YLaSe2F2 (space group R-3m, #166)
functional: r2SCAN+rVV10
theoretical Eg: 2.51 eV

VMg2O4(110) surface (space group I4_1/amd, #141)
functional: r2SCAN
E_surf: 1.00 J m⁻²

Sc7CoCl12 (space group R-3, #148), CB electrons
functional: HSE06 + SOC
remark: The electrons are so heavy that they may hop rather than move in bands, which the calculation assumes
Seebeck coefficient at 600 K and a carrier concentration of 1e+18 cm⁻³: 426 μV K⁻¹
Seebeck coefficient at 600 K and a carrier concentration of 1e+19 cm⁻³: 4 μV K⁻¹
Seebeck coefficient at 600 K and a carrier concentration of 1e+20 cm⁻³: -378 μV K⁻¹
Seebeck coefficient at 600 K and a carrier concentration of 1e+21 cm⁻³: -191 μV K⁻¹

amorphous zirconium hafnium lanthanum magnesium oxide (Hf/(Zr+Hf+La+Mg) = 0.26, La/(Zr+Hf+La+Mg) = 0.26, Mg/(Zr+Hf+La+Mg) = 0.12)
functional: r2SCAN+rVV10
remark: a learned potential made the glass
Cahill-Pohl minimum thermal conductivity at 300 K: 0.91 W/m·K
κ_min (Cahill-Pohl, high-T limit): 1.0 W/m·K
longitudinal acoustic (LA) sound velocity vLA: 5.07 km/s
transverse sound velocity: 2.63 km/s

GaRb3O3 (space group C2/m, #12)
functional: r2SCAN
elastic stiffness C44: 15.4 GPa
elastic stiffness C55: 25.9 GPa
elastic stiffness C66: 11.2 GPa
elastic stiffness C15: -3.0 GPa
elastic stiffness C25: 0.1 GPa
elastic stiffness C35: 4.1 GPa

HfCe2Cs2Se6 (space group C2/m, #12)
functional: r2SCAN+rVV10 shifted to the HSE06 gap
refractive index at 589 nm normal to the ab plane: 2.09
na(589 nm): 2.24
refractive index along the b axis at 589 nm: 2.24

CuBSeS (space group I2_12_12_1, #24), positive charge carriers (holes)
functional: r2SCAN + SOC
Seebeck coefficient at 300 K and a carrier concentration of 1e+18 cm⁻³: 520 μV K⁻¹
Seebeck coefficient at 300 K and a carrier concentration of 1e+19 cm⁻³: 331 μV K⁻¹
Seebeck coefficient at 300 K and a carrier concentration of 1e+20 cm⁻³: 189 μV K⁻¹
Seebeck coefficient at 300 K and a carrier concentration of 1e+21 cm⁻³: 102 μV K⁻¹

Al4GaPd3Ca2 (space group P-4m2, #115)
functional: r2SCAN
ε1 at 633 nm: -13
imaginary part of the relative permittivity at 633 nm: 12

Ga2Cu3Y (space group P6_3/mmc, #194)
functional: r2SCAN
spectral width of the hyperbolic regime: 0.00 eV
⟨ε2^inter⟩ (800–2500 nm): 36

HfCl3 (space group P6_3/mcm, #193)
functional: r2SCAN+rVV10
imaginary part of the interband dielectric function at 0.5 eV: 0.38
imaginary part of the interband dielectric function at 0.75 eV: 0.31
imaginary part of the interband dielectric function at 1 eV: 0.14
imaginary part of the interband dielectric function at 1.25 eV: 0.08
imaginary part of the interband dielectric function at 1.5 eV: 0.06
imaginary part of the interband dielectric function at 2 eV: 0.04

V4NbGe (space group Cmmm, #65)
functional: PET-MAD-S 1.6 (machine-learned potential)
speed of sound (shear waves, polycrystal): 2.707 km/s
Debye temperature (elastic): 373.7 K

AuAgBa2 (space group P2_1/m, #11)
functional: r2SCAN
elastic stiffness C46: 0.3 GPa

P-3m1 Ag2F(10-10) on Pnma CuSbS2(001)
functional: r2SCAN+rVV10 with HSE06 band edges
remark: this method failed a lab check: a barrier's change between two metals on one substrate
Schottky barrier to the conduction band: 0.85 eV
Schottky barrier to the valence band: 0.79 eV

SnMgPb2Se4 (space group P2/m, #10), +1.5% [010] uniaxial strain
functional: HISS
theoretical minimum direct band gap: 0.280 eV

C4H8N3O4P (space group P1, #1), 1.5 GPa
functional: LMBJ
remark: doubtful
directionally averaged hole effective mass (harmonic mean): 5.411 mₑ

LaCrO3 (space group Pnma)
functional: r2SCAN
density: 6.76 g cm⁻³
formation energy ΔEcp relative to the most competing phases: -128 meV per atom
cohesive energy of the solid: 6.37 eV atom⁻¹
experiment: density 6.74 g/cm³ (perovskite)

Sb(0001) coating on rock salt-structured NbC(001)
functional: r2SCAN+rVV10
work of separation: 0.71 J m⁻²
work of adhesion (capped at twice the metal surface energy): 0.60 J m⁻²
contact angle θ: 0 deg
metal–substrate distance: 2.82 angstrom

AuPdSr2As2 (space group P-6m2, #187)
functional: r2SCAN
density of electronic states at εF: 0.19 per eV per atom

Al3Fe2Ba (space group Cmcm, #63)
functional: r2SCAN
occupation n_5p per Ba atom: 5.9
centroid of the occupied Ba 5p PDOS (EF = 0): -13.77 eV
occupation n_3d per Fe atom: 6.8
centroid of the occupied Fe 3d PDOS (EF = 0): -2.56 eV
occupation n_3p per Al atom: 2.6
centroid of the occupied Al 3p PDOS (EF = 0): -2.79 eV

SrAs2O4 (space group C2/m, #12)
functional: r2SCAN+rVV10 shifted to the HSE06 gap
refractive index in the long-wavelength limit: 1.89
high-frequency dielectric constant: 3.57
589 nm refractive index: 1.94
optical birefringence (λ → ∞): 0.230
birefringence (λ = 589 nm): 0.264
Abbe value: 27

In5Au2Ba (space group C2/m, #12)
functional: r2SCAN
elastic stiffness C11: 83.6 GPa
elastic stiffness C12: 41.5 GPa
elastic stiffness C13: 45.1 GPa
elastic stiffness C22: 109 GPa
elastic stiffness C23: 39.1 GPa
elastic stiffness C33: 63.4 GPa

KGe2N3 (space group Cmc2_1, #36)
functional: r2SCAN shifted to the HSE06 gap
na(589 nm): 2.24
refractive index along the b axis at 589 nm: 2.14
nc(589 nm): 2.14

GaBiCa2O6 (space group P2_1/c, #14), F(O) center, 4e (0.26, 0.7, 0.05), μi from equilibrium with the host's decomposition phases
functional: r2SCAN with HSE06 band edges
remark: further charges may be stable
formation energy ΔEf with the Fermi level at the center of the bandgap: 0.22 eV

CaSi(BO3)2 (space group R-3)
functional: r2SCAN
αe: 4.26
electron-polaron binding energy Eb: 384 meV
polaron mass for electrons: 6.0 mₑ
Fröhlich α (holes): 6.20
effective longitudinal optical phonon frequency: 85 meV